According to r2SCAN+rVV10, Hg1 Mg2 N2 [C2/m, no. 12] has a cell volume V of 293.0 Å³ and a number of formula units Z of 4.